Calculated properties

orthorhombic MgAlF₅ in No. 71
functional: r²SCAN
electron effective mass along a: 0.54 m₀
effective electron mass in the b direction: 0.56 m₀
electron effective mass along c: 0.60 m₀

wurtzite aluminum nitride, Hᵢ–Y_Al pair
functional: HSE06
metastable donor level (+/0) above Ev: 4.68 eV
metastable donor level (+/0) below Ec: 0.92 eV
metastable acceptor level (0/-) above Ev: 2.12 eV
metastable acceptor level (0/-) below Ec: 3.48 eV